First-principles data

* GeO$_2$ (I4/m): GGA-PBEsol lowest optical phonon frequency at Γ (imaginary shown as negative) 136.5 cm^-1
* Al5P2As2Sb (I-4m2): GGA-PBEsol lowest optical phonon frequency at Γ (imaginary shown as negative) 59.30 cm^-1
* In$_2$Al$_3$As$_2$Sb$_3$ (R3m): GGA-PBEsol lowest optical phonon frequency at Γ (imaginary shown as negative) 29.89 cm^-1
* intermetallic Ba$_5$In (P4/mmm), -2.4% (100) biaxial strain: HSE06 hybrid DFT lowest optical phonon frequency at Γ (imaginary shown as negative) 22.02 cm^-1
* TiGeO4 (I-4m2): SevenNet-l3i5 (machine-learned potential) lowest optical phonon frequency at Γ (imaginary shown as negative) 162.8 cm^-1
* rubidium zinc bromide Rb$_2$ZnBr$_4$ (I4/mmm): HSE06 hybrid DFT lowest optical phonon frequency at Γ (imaginary shown as negative) -36.59 cm^-1
* intermetallic Nb$_8$Hf (I4/mmm): GFN1-xTB (tight binding) lowest optical phonon frequency at Γ (imaginary shown as negative) 53.90 cm^-1
* NaCdClBr$_2$ (P2$_1$/m): r2SCAN meta-GGA lowest optical phonon frequency at Γ (imaginary shown as negative) 42.03 cm^-1, one-third of the trace of the high-frequency dielectric tensor 3.136, isotropically averaged refractive index n(λ → ∞) 1.771